{"compound": "AuNbPd₂", "space_group": "R3̄m, rhombohedral", "method": "PET-MAD-S 1.6 (machine-learned potential)", "volume of the unit cell (hexagonal axes, Z = 3) [Å³]": 198.9}
{"compound": "Fe₂Y", "space_group": "Fd3̄m, cubic", "method": "PBEsol", "volume of the unit cell (Z = 8) [Å³]": 360.8, "volume per atom [Å³]": 15.03}